monoclinic Ba$_2$Mn(OH)$_6$ [P2$_1$/c] by r²SCAN+U -> energy above the ground-state hull 0.0 meV atom⁻¹, theoretical density 4.35 g/cc
triclinic C$_{44}$H$_{32}$ [P-1] by r²SCAN+rVV10 -> energy above the ground-state hull 236 meV atom⁻¹, cohesive energy of the solid 5.35 eV per atom, theoretical density 1.32 g/cc
orthorhombic Rb$_2$TeSe [Pnma] by r²SCAN+rVV10 -> energy above the ground-state hull 0.0 meV atom⁻¹, cohesive energy of the solid 2.80 eV per atom, theoretical density 4.19 g/cc, energy of formation including the spin-orbit interaction -1.080 eV per atom
NaCu2UCl8 [P-1] by r²SCAN+U -> energy above the ground-state hull 25 meV atom⁻¹, theoretical density 3.49 g/cc
monoclinic KPBr$_4$ [P2$_1$/c] by r²SCAN+rVV10 -> energy above the ground-state hull 72 meV atom⁻¹, cohesive energy of the solid 2.58 eV per atom, theoretical density 3.28 g/cc
hexagonal perovskite CsCuCl$_3$ [P6$_1$22] by r²SCAN+U+rVV10 -> energy above the ground-state hull 0.0 meV atom⁻¹, theoretical density 3.81 g/cc
tetragonal Pb$_3$SnTe$_4$ [P4/mmm] by r²SCAN+rVV10 -> energy above the ground-state hull 5 meV atom⁻¹, cohesive energy of the solid 3.28 eV per atom, theoretical density 7.73 g/cc, energy of formation including the spin-orbit interaction -0.368 eV per atom
orthorhombic Na$_3$SrEu$_2$Bi$_3$ [Amm2] by r²SCAN+rVV10 -> energy above the ground-state hull 2 meV atom⁻¹, cohesive energy of the solid 2.85 eV per atom, theoretical density 6.26 g/cc, energy of formation including the spin-orbit interaction -0.860 eV per atom
monoclinic SrHfTe$_3$ [C2/m] by r²SCAN+rVV10 -> energy above the ground-state hull 97 meV atom⁻¹, cohesive energy of the solid 4.54 eV per atom, theoretical density 5.92 g/cc, energy of formation including the spin-orbit interaction -1.300 eV per atom
monoclinic Na$_2$Sr$_3$NpO$_6$ [C2/m] by r²SCAN+U -> energy above the ground-state hull 21 meV atom⁻¹, theoretical density 5.70 g/cc
orthorhombic C$_4$H$_{10}$AuO$_2$PSe$_2$ [Iba2] by r²SCAN+rVV10 -> energy above the ground-state hull 108 meV atom⁻¹, cohesive energy of the solid 4.01 eV per atom, theoretical density 3.38 g/cc, energy of formation including the spin-orbit interaction -0.373 eV per atom
monoclinic RbNbCl$_6$ [C2/c] by r²SCAN+rVV10 -> energy above the ground-state hull 0.0 meV atom⁻¹, cohesive energy of the solid 3.76 eV per atom, theoretical density 3.05 g/cc
triclinic C$_8$H$_9$BrN$_2$O$_4$ [P-1] by r²SCAN+rVV10 -> energy above the ground-state hull 383 meV atom⁻¹, cohesive energy of the solid 4.64 eV per atom, theoretical density 1.92 g/cc
monoclinic K$_3$NdDy$_2$Se$_6$ [C2/m] by r²SCAN+rVV10 (remark: 4f levels left out) -> energy above the ground-state hull 3 meV atom⁻¹, theoretical density 5.05 g/cc
monoclinic Y$_4$CAs [C2/c] by r²SCAN+rVV10 -> energy above the ground-state hull 94 meV atom⁻¹, cohesive energy of the solid 5.42 eV per atom, theoretical density 4.78 g/cc
BaAuScTe2Se [Cmcm] by r²SCAN+rVV10 -> energy above the ground-state hull 84 meV atom⁻¹, cohesive energy of the solid 4.39 eV per atom, theoretical density 7.03 g/cc, energy of formation including the spin-orbit interaction -1.385 eV per atom
triclinic NiW$_3$(PO$_4$)$_6$ [P1] by r²SCAN+U -> energy above the ground-state hull 20 meV atom⁻¹, theoretical density 4.24 g/cc
Rb2Sb3 [Fmmm] by r²SCAN+rVV10 -> energy above the ground-state hull 13 meV atom⁻¹, cohesive energy of the solid 2.46 eV per atom, theoretical density 4.29 g/cc, energy of formation including the spin-orbit interaction -0.460 eV per atom
rhombohedral CsPu(SO$_4$)$_2$ [R-3] by r²SCAN+U -> energy above the ground-state hull 0.0 meV atom⁻¹, theoretical density 4.54 g/cc
Pb2I3Br [P63mc] by r²SCAN+rVV10 -> energy above the ground-state hull 12 meV atom⁻¹, cohesive energy of the solid 2.81 eV per atom, theoretical density 5.99 g/cc, energy of formation including the spin-orbit interaction -0.713 eV per atom
trigonal Cs$_3$SrCd$_2$Br$_9$ [P-3m1] by r²SCAN+rVV10 -> energy above the ground-state hull 26 meV atom⁻¹, cohesive energy of the solid 3.09 eV per atom, theoretical density 4.45 g/cc
tetragonal YUSi$_2$O$_8$ [I-4m2] by r²SCAN+U -> energy above the ground-state hull 10 meV atom⁻¹, theoretical density 5.82 g/cc
monoclinic K$_2$In$_3$GaBr$_6$ [C2/m] by r²SCAN+rVV10 -> energy above the ground-state hull 92 meV atom⁻¹, cohesive energy of the solid 2.87 eV per atom, theoretical density 3.92 g/cc
monoclinic C$_{10}$H$_8$Cl$_2$O$_3$ [Cc] by r²SCAN+rVV10 -> energy above the ground-state hull 261 meV atom⁻¹, cohesive energy of the solid 4.95 eV per atom, theoretical density 1.69 g/cc